Simulation summary

Q: What does r²SCAN and r²SCAN+rVV10 give for BaCaMgAs2 (space group Cmc21) (remark: signs depend on the cell's orientation)?
A: The r33 is 3.65 pm/V, the r23 is -1.03 pm/V, the r42 is -1.01 pm/V, the r13 is -0.52 pm/V and the r51 is 0.24 pm/V.

Task: estimate the DFT (r2SCAN) result for Al2GeO4 (space group Ama2, No. 40) (remark: signs depend on the cell's orientation).
Answer: r13 2.40 pm/V, r51 2.30 pm/V, r23 1.79 pm/V, r33 1.34 pm/V and r42 0.97 pm/V